r²SCAN run on Ca2Hf3Ta2O13 (P1) finished: D_calc = 8.31 g/cc, energy relative to competing phases = 93 meV/atom, cohesive energy Ec = 7.25 eV/atom
r2SCAN+rVV10 run on CsCa(OH)3 (R3c) finished: D_calc = 3.56 g/cc, cohesive energy Ec = 4.14 eV/atom
r²SCAN run on CaAlSi (P21/c) finished: D_calc = 2.38 g/cc, energy relative to competing phases = 60 meV/atom, cohesive energy Ec = 3.83 eV/atom, total density of states (TDOS) at EF = 0.39 per eV per atom
r2SCAN+rVV10 run on Ba2NF (I41/amd) finished: D_calc = 5.62 g/cc, energy relative to competing phases = 43 meV/atom, cohesive energy Ec = 4.52 eV/atom
PBEsol run on NdPtSb (P63mc) finished: D_calc = 10.92 g/cc, total density of states (TDOS) at EF = 0.24 per eV per atom
r2SCAN+rVV10 run on Ga2As2Te5 (P-3m1) finished: D_calc = 5.84 g/cc, energy relative to competing phases = 50 meV/atom, cohesive energy Ec = 2.92 eV/atom
r2SCAN+rVV10 run on YbMn2Sb2 (P-3m1) finished: D_calc = 6.97 g/cc, energy relative to competing phases = -41 meV/atom, cohesive energy Ec = 3.57 eV/atom, total density of states (TDOS) at EF = 0.15 per eV per atom
r2SCAN+rVV10 run on CsBaBr3 (R3c) finished: D_calc = 3.73 g/cc, energy relative to competing phases = 85 meV/atom, cohesive energy Ec = 3.77 eV/atom; vs measured: CsBaBr3 (phase not stated): density = 3.8 g/cm³ (single crystal, Eu-doped)